First-principles data

DFT (r2SCAN) gives Zr5SiSb3 (P6_3/mcm) an interband part of Im ε(ω) at a photon energy of 0.5 eV of 65, an interband part of Im ε(ω) at a photon energy of 0.75 eV of 46, an interband part of Im ε(ω) at a photon energy of 1 eV of 36, an interband part of Im ε(ω) at a photon energy of 1.25 eV of 42, an interband part of Im ε(ω) at a photon energy of 1.5 eV of 35 and an interband part of Im ε(ω) at a photon energy of 2 eV of 19. DFT (r2SCAN) gives Sc3MgZr2 (P4/mmm) an interband part of Im ε(ω) at a photon energy of 3 eV of 12 and an interband part of Im ε(ω) at a photon energy of 5 eV of 5.3. DFT (r2SCAN) gives YPd12Bi3 (P4/mmm) an interband part of Im ε(ω) at a photon energy of 0.5 eV of 61, an interband part of Im ε(ω) at a photon energy of 0.75 eV of 56, an interband part of Im ε(ω) at a photon energy of 1 eV of 36, an interband part of Im ε(ω) at a photon energy of 1.25 eV of 30, an interband part of Im ε(ω) at a photon energy of 1.5 eV of 26 and an interband part of Im ε(ω) at a photon energy of 2 eV of 31. DFT (r2SCAN) predicts that Sc5CuZn4 (P4/mmm) has an interband part of Im ε(ω) at a photon energy of 3 eV of 11 and an interband part of Im ε(ω) at a photon energy of 5 eV of 8.3. DFT (r2SCAN) gives Ti4ZnBi (Cmmm) an interband part of Im ε(ω) at a photon energy of 0.5 eV of 32, an interband part of Im ε(ω) at a photon energy of 0.75 eV of 26, an interband part of Im ε(ω) at a photon energy of 1 eV of 28, an interband part of Im ε(ω) at a photon energy of 1.25 eV of 33, an interband part of Im ε(ω) at a photon energy of 1.5 eV of 28 and an interband part of Im ε(ω) at a photon energy of 2 eV of 21. DFT (r2SCAN) gives YPt3Si (I4mm) an interband part of Im ε(ω) at a photon energy of 0.5 eV of 42, an interband part of Im ε(ω) at a photon energy of 0.75 eV of 35, an interband part of Im ε(ω) at a photon energy of 1 eV of 36, an interband part of Im ε(ω) at a photon energy of 1.25 eV of 32, an interband part of Im ε(ω) at a photon energy of 1.5 eV of 26 and an interband part of Im ε(ω) at a photon energy of 2 eV of 19. DFT (r2SCAN) predicts that Au5Zn6 (Immm) has an interband part of Im ε(ω) at a photon energy of 3 eV of 9.4 and an interband part of Im ε(ω) at a photon energy of 5 eV of 3.8. DFT (r2SCAN) gives Ba2PdCuSn4 (Amm2) an interband part of Im ε(ω) at a photon energy of 3 eV of 11 and an interband part of Im ε(ω) at a photon energy of 5 eV of 6.0. DFT (r2SCAN) predicts that Y3HfPd12 (P4/mmm) has an interband part of Im ε(ω) at a photon energy of 0.5 eV of 16, an interband part of Im ε(ω) at a photon energy of 0.75 eV of 6.0, an interband part of Im ε(ω) at a photon energy of 1 eV of 7.9, an interband part of Im ε(ω) at a photon energy of 1.25 eV of 6.1, an interband part of Im ε(ω) at a photon energy of 1.5 eV of 5.3 and an interband part of Im ε(ω) at a photon energy of 2 eV of 21. DFT (r2SCAN) predicts that PuSe (R-3m) has an interband part of Im ε(ω) at a photon energy of 3 eV of 4.5 and an interband part of Im ε(ω) at a photon energy of 5 eV of 4.6. DFT (r2SCAN) predicts that PdCu2Zn8 (Imm2) has an interband part of Im ε(ω) at a photon energy of 3 eV of 14 and an interband part of Im ε(ω) at a photon energy of 5 eV of 4.4. DFT (r2SCAN) predicts that MnFe2Ru (F-43m) has an interband part of Im ε(ω) at a photon energy of 0.5 eV of 107, an interband part of Im ε(ω) at a photon energy of 0.75 eV of 69, an interband part of Im ε(ω) at a photon energy of 1 eV of 49, an interband part of Im ε(ω) at a photon energy of 1.25 eV of 35, an interband part of Im ε(ω) at a photon energy of 1.5 eV of 35 and an interband part of Im ε(ω) at a photon energy of 2 eV of 34. DFT (r2SCAN) gives Pd7Pt2 (P-31m) an interband part of Im ε(ω) at a photon energy of 0.5 eV of 77, an interband part of Im ε(ω) at a photon energy of 0.75 eV of 56, an interband part of Im ε(ω) at a photon energy of 1 eV of 43, an interband part of Im ε(ω) at a photon energy of 1.25 eV of 36, an interband part of Im ε(ω) at a photon energy of 1.5 eV of 30 and an interband part of Im ε(ω) at a photon energy of 2 eV of 18. DFT (r2SCAN) predicts that Hf2AuAl2 (P4/mbm) has an interband part of Im ε(ω) at a photon energy of 3 eV of 17 and an interband part of Im ε(ω) at a photon energy of 5 eV of 10. DFT (r2SCAN) gives Ba2AgAl4Ge3 (P-4m2) an interband part of Im ε(ω) at a photon energy of 3 eV of 17 and an interband part of Im ε(ω) at a photon energy of 5 eV of 6.3. DFT (r2SCAN) gives La8CuAg2 (C2/m) an interband part of Im ε(ω) at a photon energy of 3 eV of 8.1 and an interband part of Im ε(ω) at a photon energy of 5 eV of 4.0.